Calculations on ZnMg$_{2}$O$_{3}$ (#187) (+1% biaxial strain in the (0001) plane) with HSE06 yield a calculated bandgap energy of 3.53 eV.
With HSE06, we obtain for MgCaAuAg (F-43m) a calculated bandgap energy of 0.00 eV.
With PBEsol, we obtain for Ca$_{2}$CN$_{2}$BrI (#8) a calculated bandgap energy of 3.88 eV.
With HSE06+D3, we obtain for GaNd$_{3}$O$_{6}$ (#36) (remark: 4f levels left out) a calculated bandgap energy of 5.41 eV.
With r2SCAN, we obtain for IrCaN (#131) a calculated bandgap energy of 0.00 eV.
Calculations on Sn$_{2}$Ge$_{3}$C(11$\bar{2}$0) surface (#156) (7.9 Å film) with HSE06 yield a calculated bandgap energy of 0.38 eV.
Calculations on ZnPd$_{2}$Ca$_{2}$ (#12) with r2SCAN yield a calculated bandgap energy of 0.00 eV.
With r2SCAN, we obtain for Fe2TiSn (P4/mmm) a calculated bandgap energy of 0.00 eV.